Computed values

- Zn(HSeO₃)₂·2H₂O in P2₁/c, mobile electrons: HSE06 with spin–orbit coupling Seebeck coefficient at 600 K and a carrier concentration of 1e+18 cm⁻³ -708 μV/K, Seebeck coefficient at 600 K and a carrier concentration of 1e+19 cm⁻³ -510 μV/K, Seebeck coefficient at 600 K and a carrier concentration of 1e+20 cm⁻³ -314 μV/K, Seebeck coefficient at 600 K and a carrier concentration of 1e+21 cm⁻³ -132 μV/K
- AsP₃Si₂Zn₂ in C2, hole transport: HSE06 with spin–orbit coupling Seebeck coefficient at 600 K and a carrier concentration of 1e+18 cm⁻³ 595 μV/K, Seebeck coefficient at 600 K and a carrier concentration of 1e+19 cm⁻³ 400 μV/K, Seebeck coefficient at 600 K and a carrier concentration of 1e+20 cm⁻³ 227 μV/K, Seebeck coefficient at 600 K and a carrier concentration of 1e+21 cm⁻³ 99 μV/K
- CaRhF5 in C2/c, electrons: r²SCAN with spin–orbit coupling (remark: The undoped crystal's own electrons and holes change the coefficient by 10 μV/K or more up to 10¹⁸ per cm³ at 900 K, and the second set's often at heavier doping and lower temperature too. Those values hang on the gap, and on giving electrons and holes the same relaxation time. r2SCAN usually makes a gap too narrow. HSE06 gives these bands a gap of 3.11 eV) Seebeck coefficient at 600 K and a carrier concentration of 1e+18 cm⁻³ -771 μV/K, Seebeck coefficient at 600 K and a carrier concentration of 1e+19 cm⁻³ -572 μV/K, Seebeck coefficient at 600 K and a carrier concentration of 1e+20 cm⁻³ -374 μV/K, Seebeck coefficient at 600 K and a carrier concentration of 1e+21 cm⁻³ -172 μV/K
- BaIn₂O₄ in P2₁/c, mobile electrons: r²SCAN with spin–orbit coupling Seebeck coefficient at 600 K and a carrier concentration of 1e+18 cm⁻³ -424 μV/K, Seebeck coefficient at 600 K and a carrier concentration of 1e+19 cm⁻³ -232 μV/K, Seebeck coefficient at 600 K and a carrier concentration of 1e+20 cm⁻³ -82 μV/K